Computed values

| Compound | Symmetry | Case | Theory | Remark | γ [mJ/(mol K²)] |
|---|---|---|---|---|---|
| orthorhombic Ti$_{3}$Zn$_{2}$Cd | No. 65 | - | PBEsol+DMFT | - | 28.302 |
| orthorhombic Sr$_{4}$Ni$_{3}$As | No. 25 | - | PBEsol+DMFT | - | 13.472 |
| tetragonal CoNi$_{3}$Cu$_{4}$ | No. 139 | at 15 gigapascals | PBEsol+DMFT | - | 78.704 |
| PdNi5Te6Se2 | R3m | - | PBEsol+DMFT | - | 30.23 |
| orthorhombic Ni$_{5}$Cu$_{7}$ | No. 65 | - | PBEsol+DMFT | - | 43.64 |
| orthorhombic LaTi$_{2}$Co$_{2}$ | No. 69 | - | PBEsol+DMFT | - | 15.405 |
| CaCo2Si2 | I4/mmm | -2.4% biaxial strain in the (001) plane | PBEsol+DMFT | - | 5.000 |
| Heusler TiCo$_{2}$Al | - | +1% uniaxial strain parallel to [001] | PBEsol+DMFT | - | 17.116 |
| monoclinic NbSnTe$_{3}$Se | No. 6 | - | PBEsol+DMFT | - | 5.598 |
| KNaTc2Cl12 | R-3m | - | PBEsol+DMFT | - | 166.2 |
| trigonal PtPd$_{2}$ | No. 164 | biaxial ε$_{∥}$ = +2%, (0001) plane | PBEsol+DMFT | - | 11.958 |
| (11$\bar{2}$0) hexagonal TiAuAl surface | No. 194 | thickness t = 4.4 Å | PBEsol+DMFT | - | 13.068 |
| tetragonal LaPdSn$_{2}$Si | No. 107 | - | PBEsol+DMFT | - | 3.340 |
| Co5Pd | P4/mmm | (110) surface, 3.6 Å film | PBEsol+DMFT | - | 258.18 |
| (10$\bar{1}$0) hexagonal NbCoP surface | No. 189 | thickness t = 5.2 Å | PBEsol+DMFT | - | 13.350 |
| monoclinic ZrTiVS$_{6}$ | No. 8 | - | PBEsol+DMFT | - | 30.897 |
| tetragonal Mo$_{2}$Ge | No. 139 | - | PBEsol+DMFT | - | 5.136 |
| orthorhombic Co$_{7}$Ge | No. 25 | - | PBEsol+DMFT | - | 86.96 |
| CrB | Cmcm | +3% shear strain between [001] and [010] | PBEsol+DMFT | - | 4.070 |
| hexagonal Mn$_{6}$CoNi | No. 187 | superlattice, 2/2 stacking | PBEsol+DMFT | - | 41.736 |
| orthorhombic MoPd$_{3}$ | No. 59 | - | PBEsol+DMFT | - | 7.908 |
| (11$\bar{2}$0) trigonal CuZnOS surface | No. 156 | thickness t = 10.0 Å | PBEsol+DMFT | doubtful: the k-mesh, or the interpolation on it, may be too coarse | 4.552 |
| VPdAg | C2/c | - | PBEsol+DMFT | - | 10.719 |
| rhombohedral BiTiO$_{3}$ | No. 167 | - | PBEsol+DMFT | - | 7.010 |